Computed values

Formula & Space group & Theory & Result \\
\hline
tetragonal HfNi$_4$Zn$_8$ & I4/mmm & DFT-r2SCAN & electrons per atom (filled shells, Hf 5d) 3.6; band centre from the Fermi level (filled shells, Hf 5d) -2.35 eV; electrons per atom (filled shells, Ni 3d) 9.0; band centre from the Fermi level (filled shells, Ni 3d) -1.87 eV; electrons per atom (filled shells, Zn 3d) 10; band centre from the Fermi level (filled shells, Zn 3d) -7.46 eV \\
orthorhombic Tl$_3$FeO$_6$ & Cmc2$_1$ & DFT-r2SCAN & electrons per atom (filled shells, Tl 6s) 0.8; band centre from the Fermi level (filled shells, Tl 6s) -5.73 eV; electrons per atom (filled shells, Tl 6p) 0.7; band centre from the Fermi level (filled shells, Tl 6p) -3.45 eV; electrons per atom (filled shells, Fe 3d) 5.8; band centre from the Fermi level (filled shells, Fe 3d) -3.72 eV \\